First-principles data

Na4ZnMnO6 (C2)
functional: r²SCAN+U
energy above the hull (EAH): 77 meV per atom
density: 3.95 g/cc

FeCoNi₄ (Pmm2), (1 1 0) slab, 6.0 Å thick film
functional: DFT (r2SCAN)
remark: doubtful
near-EF spin polarization: -76.94 %